Calculated properties

We ran DFT (PBEsol) on hexagonal La2O3 in P-3m1 (+1% biaxial strain in the (11-20) plane) and found that its lowest optical phonon frequency at Γ (imaginary shown as negative) is 101.5 cm⁻¹, its relative permittivity ε_r (electronic contribution, averaged over directions) is 4.853 and its n_∞ (orientational average) is 2.203. When unstrained La2O3 (P-3m1) is measured, the electronic permittivity is 4 (from refractive index squared) and the refractive index is 1.89 (at 2000 nm).
When V4Rh4Ir5 in I4/m is calculated with r2SCAN meta-GGA, the electric field gradient V_zz at V is -0.76 ×10²¹ V/m², the EFG asymmetry (V) is 0.55, the magnitude of the V quadrupole coupling constant is 0.960 MHz, the highest pure quadrupole resonance frequency of vanadium is 0.199 MHz, the electric field gradient V_zz at Rh is -2.39 ×10²¹ V/m² and the EFG asymmetry (Rh) is 0.46.